Computed values

## Ba2Cu7(AsO4)6 [P-1]
r2SCAN+U results
magnetic Curie temperature: 21 K
TMF: 41 K
TCW: -30 K
magnon bandwidth: 33 meV
spin-wave stiffness: 159 meV Å²
exchange stiffness constant Aex: 0.13 pJ/m

## La2FeS4 [C2/m, No. 12]
r2SCAN+rVV10 results
volume per atom: 23 Å^3/atom

## ordered NiGa0.2Al0.8 [P4/mmm, No. 123]
r²SCAN results
distance between the nearest nickel and aluminum atoms: 2.48 Å
distance between the nearest nickel and gallium atoms: 2.49 Å

## C21H21NO [P1, No. 1]
r2SCAN+rVV10 results
n(N 2p) per atom summed over filled states: 3.1
occupied N 2p band centre relative to the VBM: -5.43 eV

## Li6AsS5I [Cc]
r²SCAN results
electron Fröhlich coupling constant: 1.37
electron-polaron binding energy Eb: 54 meV
e⁻ polaron eff. mass: 0.43 m_0
hole Fröhlich parameter αh: 2.88
Eb (hole polaron): 116 meV
polaron effective mass mp* (holes): 3.0 m_0

## ScHf4C3N2 [R-3m, No. 166]
r²SCAN results
volume-normalised absorption cross-section of a small spherical particle in water over 400–700 nm: 13 μm²/μm³
volume-normalised absorption cross-section of a small spherical particle in water over 700–1350 nm: 13 μm²/μm³

## ordered Mg0.75Hg0.25Se0.5Te0.5 [R3m, No. 160]
LDA results
hole effective mass (harmonic mean over directions): 0.157 m_0

## Co5Se8 [F-43m]
r²SCAN results
volume per atom: 19 Å^3/atom